Simulation summary

Calculations on Mg13GeO12 (space group P63/mmc) with DFT (r2SCAN) yield a magnetic moment of 0.00 μB/formula unit. Calculations on Tb5PbTe4 (space group I4/m) with r2SCAN+rVV10 (remark: 4f moments left out) yield a magnetic moment of 0.00 μB/formula unit. Calculations on Mg2HfCo9 (space group R-3m) with DFT (r2SCAN) yield a total spin moment of 13.80 μB/formula unit. With DFT (PBEsol), we obtain for NiTaF6 (space group Fm-3m) (remark: another spin order may be lower) a net magnetic moment of 1.00 μB per formula unit. Calculations on Fe3Cr3Ge2 (space group Amm2) with r2SCAN+rVV10 (remark: doubtful; another spin order may be lower) yield a magnetic moment per formula unit of 7.06 μB. Calculations on ullmannite-type IrSbS with r2SCAN+rVV10 yield a total magnetic moment of 0.00 μB/formula unit. Calculations on Rh2CuZn4Sn (space group R3m) with DFT (r2SCAN) yield a net magnetic moment of 0.00 μB/formula unit. Calculations on Mo9Se11 (space group P63/m) with DFT (r2SCAN) yield a net magnetic moment of 0.00 μB per formula unit.